Task: estimate the r2SCAN with HSE06 band edges result for AlGaN2(000-1) with a VAu2 overlayer (remark: this method failed its lab check).
Answer: electron Schottky barrier 2.60 eV and hole Schottky barrier 1.59 eV

Task: estimate the r2SCAN meta-GGA result for CaPtAgGa2 in P4/nmm.
Answer: incompressibility 88 GPa

Task: estimate the SCAN+rVV10 result for HfGaInZnN4 in Pm.
Answer: cell volume per atom 13 Å^3/atom

Q: What does r2SCAN meta-GGA give for Bi2MnBa3O9 in P-3m1?
A: The cell volume per atom is 15 Å^3/atom.

Q: What does r2SCAN meta-GGA give for Zn2Pt5Ba5 in C2/m?
A: The average partial charge on barium by Bader partitioning is 1.25 e, the average partial charge on platinum by Bader partitioning is -1.28 e and the average partial charge on zinc by Bader partitioning is 0.07 e.

Task: estimate the PET-OMat-S (machine-learned potential) result for In9Mo2Nb in Fmmm.
Answer: incompressibility 85 GPa

Q: What does r2SCAN meta-GGA give for Al3Be4Ag2NaO10 in R-3m?
A: The enthalpy of formation is -2.6 eV atom⁻¹.

Q: What does DFT (PBEsol) give for K3CsS2 in P-4m2 (remark: without LO-TO splitting)?
A: The top zone-centre optical mode is 183 1/cm.

Q: What does optPBE-vdW give for RuMoTi2N2 in Imm2?
A: The cell volume per atom is 12 Å^3/atom.

Q: What does r2SCAN meta-GGA give for Sn2ZnPt9 in P4/mmm?
A: The dNN(Pt–Pt) is 2.75 Å, the nearest-neighbour Pt–Zn distance is 2.75 Å and the nearest-neighbour Pt–Sn distance is 2.82 Å.

Q: What does HSE06+SOC give for holes in orthorhombic epsilon-gallium oxide (remark: The holes are so heavy that they may hop rather than move in bands, which the calculation assumes)?
A: The S (900 K, doping 1e+18 cm⁻³) is 853 μV K⁻¹, the S (900 K, doping 1e+19 cm⁻³) is 654 μV K⁻¹, the S (900 K, doping 1e+20 cm⁻³) is 456 μV K⁻¹ and the S (900 K, doping 1e+21 cm⁻³) is 260 μV K⁻¹.

Task: estimate the HSE06 hybrid DFT result for the (010) face of ZnMg2O3 in Ama2 (t_film = 4.0 Å).
Answer: valence band maximum below the vacuum level 6.5 eV

Q: What does r2SCAN meta-GGA give for BaCuSF in P4/nmm?
A: The number of 2p electrons per fluorine atom in filled states is 5.6 and the DOS-weighted average of E − E_VBM over occupied F 2p states is -5.51 eV.

Q: What does r2SCAN meta-GGA give for Mo4NbSi3 in I4/mcm?
A: The net magnetic moment μ is 0.0 Bohr magnetons per atom.

Task: estimate the r2SCAN meta-GGA result for Ga6MnSm2 in Fm-3m.
Answer: Im ε_inter at ħω = 0.5 eV 31, Im ε_inter at ħω = 0.75 eV 28, Im ε_inter at ħω = 1 eV 27, Im ε_inter at ħω = 1.25 eV 24, Im ε_inter at ħω = 1.5 eV 24 and Im ε_inter at ħω = 2 eV 26

Q: What does r2SCAN meta-GGA give for Zn2NCl in Pna21 (remark: signs depend on the cell's orientation)?
A: The electro-optic tensor element r13 is -11.1 pm/V, the electro-optic tensor element r23 is -9.39 pm/V, the electro-optic tensor element r33 is 6.09 pm/V, the electro-optic tensor element r51 is -2.00 pm/V and the electro-optic tensor element r42 is -1.79 pm/V.

Task: estimate the r2SCAN meta-GGA result for CeAm2N3 in Immm.
Answer: CIE L* 58, a* 0.00, yellowness (b*) -9 and C* (CIELAB color) 9

Q: What does r2SCAN meta-GGA give for RhNiCr2 in P4/mmm (remark: metallic, and in good metals electrons carry most of the heat)?
A: The bulk-to-shear modulus ratio is 1.60, the longitudinal elastic wave velocity (vl) is 5.96 km/s, the shear wave velocity is 3.48 km/s, the Debye-averaged speed of sound is 3.86 km/s, the characteristic Debye temperature Θ is 494 K and the amorphous limit of the lattice thermal conductivity is 1.3 W/mK.

Task: estimate the r2SCAN meta-GGA result for RuIrO3 in Pm.
Answer: largest local moment 0.57 μ_B and magnetisation μ0M 0.00 T

Q: What does r2SCAN meta-GGA give for CuK5O2Te in P4/mmm?
A: The frequency of the lowest Γ-point optical mode (negative values denote imaginary frequencies) is 70.96 1/cm, the average lattice thermal conductivity at 300 K is 1.690 W/mK, the basal-plane (⊥ c) lattice thermal conductivity at T = 300 K is 1.755 W/mK, the c-axis lattice thermal conductivity at 300 K is 1.559 W/mK and the average lattice thermal conductivity of the isotopically pure crystal at 300 K is 1.701 W/mK.

Q: What does r2SCAN+rVV10 give for rubidium germanium iodide in Pna21?
A: The Vzz(Rb) is 0.67 ×10²¹ V/m², the asymmetry parameter of the electric field gradient at Rb is 0.39, the absolute value of eQV_zz/h at the rubidium nucleus is 2.18 MHz, the maximum rubidium nuclear quadrupole resonance (NQR) frequency is 1.12 MHz, the Vzz(Ge) is -2.12 ×10²¹ V/m² and the asymmetry parameter of the electric field gradient at Ge is 0.69.

Task: estimate the r2SCAN meta-GGA result for AlZr3Hf2 in Pmc21.
Answer: number of 5d electrons per hafnium atom in filled states 3.0, Hf 5d-band center vs. EF (occupied states) -1.67 eV, number of 4d electrons per zirconium atom in filled states 3.1, Zr 4d-band center vs. EF (occupied states) -1.61 eV, number of 3p electrons per aluminum atom in filled states 2.3 and Al 3p-band center vs. EF (occupied states) -2.40 eV

Task: estimate the vdW-DF result for GaS in R-3m (+2% biaxial strain in the (10-10) plane, other dimensions held).
Answer: hole effective mass mh* harmonically averaged over directions 0.592 m_0

Task: estimate the r2SCAN+SOC result for Bi2Sr5O2 in P4/mmm (remark: The undoped crystal's own electrons and holes change the coefficient by 10 μV/K or more up to 10¹⁸ per cm³ at 600 K and up to 10¹⁹ at 900 K, and the second set's often at heavier doping and lower temperature too. Those values hang on the gap, and on giving electrons and holes the same relaxation time. r2SCAN usually makes a gap too narrow. HSE06 gives these bands a gap of 0.63 eV).
Answer: equilibrium electron-hole pair density of the undoped crystal at 300 K 3.9e+14 cm^-3, equilibrium electron-hole pair density of the undoped crystal at 600 K 1.2e+17 cm^-3 and equilibrium electron-hole pair density of the undoped crystal at 900 K 1.2e+18 cm^-3

Q: What does r2SCAN meta-GGA give for Cu4Y4K2Se9 in C2/m?
A: The calculated band gap Eg is 0.9 eV.

Q: What does r2SCAN with HSE06 band edges give for an Er atom occupying a Pd lattice site in MgPdPt2O6 in Cmmm, #65 (μ_i fixed by the host's decomposition phases) (remark: further charges may be stable)?
A: The energy of defect formation with the Fermi level at the gap centre is 3.39 eV.

Q: What does r2SCAN+rVV10 shifted to the HSE06 gap give for La2Ba2Se5 in Cmce?
A: The calculated absorption onset relative to the band gap is 0.09 eV, the lowest photon energy with direct absorption coefficient α_dir ≥ 10 μm⁻¹ is 3.28 eV, the absorption coefficient at 589 nm from direct transitions is 0.00 per μm and the ideal solar conversion efficiency of a 0.5 micron thick PV cell without phonon-assisted absorption is 14.7 %.

Q: What does r2SCAN meta-GGA give for Sr2AsI in R-3m (uniaxial strain ε = +3% along [1-100])?
A: The frequency of the lowest Γ-point optical mode (negative values denote imaginary frequencies) is 52.93 1/cm.

Q: What does r2SCAN meta-GGA give for TaScBa2S6 in P21/c?
A: The stiffness coefficient c44 is 36.5 GPa, the stiffness coefficient c55 is 37.2 GPa, the stiffness coefficient c66 is 37.6 GPa, the stiffness coefficient c15 is -1.3 GPa, the stiffness coefficient c25 is -1.1 GPa and the stiffness coefficient c35 is 0.8 GPa.

Q: What does r2SCAN meta-GGA give for In4Pd2NiSr in R-3m?
A: The incompressibility is 65 GPa.

Task: estimate the r2SCAN meta-GGA result for MnAl6 in Cmcm (-2.4% uniaxial strain along [010], other dimensions held).
Answer: density of electronic states g(E) within roughly 0.4 eV on either side of the Fermi level 0.292 states/eV per atom, strain energy Es 6.313 meV atom⁻¹ and uniaxial stress (tension positive) -5.795 GPa

Task: estimate the r2SCAN+rVV10 with HSE06 band edges result for P42/m PdS(001) on Pm-3m PbTiO3(100).
Answer: valence band offset ΔEv (positive if lower in PbTiO3) 1.16 eV and conduction band offset ΔEc (positive if lower in PbTiO3) -0.67 eV